Computed values

[DFT-r2SCAN] orthorhombic AlNbTa6 (I2_12_12_1, no. 24): Fermi velocity = 2.07 10⁵ m/s
[DFT-r2SCAN] hexagonal GaOs3U2 (P6_3/mmc, no. 194): Fermi velocity = 2.15 10⁵ m/s